Simulation summary

Within r²SCAN, ZrIrGe [P-62m] is found to have a formation energy of -1.0 eV per atom.